DFT results

[BEEF-vdW] hcp Ru (P63/mmc), +1.12% shear strain between [1-100] and [0001]: density of states N(E) averaged over approximately E_F ± 0.2 eV = 0.881 states/eV per atom, average v_F = 6.072 10⁵ m/s, energy difference ΔE with respect to the unstrained lattice = 0.980 meV atom⁻¹, stress in shear = 2.027 GPa
[WC] Ga3NAs2 (Imm2): density of states N(E) averaged over approximately E_F ± 0.2 eV = 0.037 states/eV per atom
[r2SCAN+rVV10] Sc4AsSe3 (Cmmm), +3% biaxial strain in the (001) plane, other dimensions held: density of states N(E) averaged over approximately E_F ± 0.2 eV = 0.503 states/eV per atom, energy difference ΔE with respect to the unstrained lattice = 21.82 meV atom⁻¹, ⟨σ_∥⟩ (tension positive) = 5.386 GPa
[mBEEF] ScRh2CuB (P4/mmm): density of states N(E) averaged over approximately E_F ± 0.2 eV = 0.291 states/eV per atom
[HSE06+D3(BJ)] TaWO4 (Cm), sheet, 1 layer: density of states N(E) averaged over approximately E_F ± 0.2 eV = 0.136 states/eV per atom
[DFT (LDA)] CoNi3GeSi3 (R3), +1.5% biaxial strain in the (0001) plane: density of states N(E) averaged over approximately E_F ± 0.2 eV = 0.376 states/eV per atom
[TM] ε-Cu3Sn (Pmmn), -2.4% biaxial strain in the (010) plane: density of states N(E) averaged over approximately E_F ± 0.2 eV = 0.249 states/eV per atom
[DFT-r2SCAN] Zr6GaP2 (P-62m), +3% biaxial strain in the (0001) plane, other dimensions held: density of states N(E) averaged over approximately E_F ± 0.2 eV = 0.306 states/eV per atom, energy difference ΔE with respect to the unstrained lattice = 33.22 meV atom⁻¹, ⟨σ_∥⟩ (tension positive) = 8.587 GPa
[DFT-HSE06] CaLu2TiP4 (P2/m): density of states N(E) averaged over approximately E_F ± 0.2 eV = 0.097 states/eV per atom
[PBEsol+SOC] Ti2Mn2VNiAl2 (P-4m2) (remark: doubtful): density of states N(E) averaged over approximately E_F ± 0.2 eV = 1.398 states/eV per atom, highest spin moment of any atom = 2.167 Bohr magnetons, magnitude of the largest atomic orbital magnetic moment = 0.044 Bohr magnetons
[DFT-PBEsol] TiMnCo4 (F-43m): density of states N(E) averaged over approximately E_F ± 0.2 eV = 1.130 states/eV per atom, spin polarization near E_F = -42.57 %, highest spin moment of any atom = 3.322 Bohr magnetons
[DFT-PBEsol] Au2AgSn4 (R-3m), on the lattice of Pt2AgSn4: density of states N(E) averaged over approximately E_F ± 0.2 eV = 0.382 states/eV per atom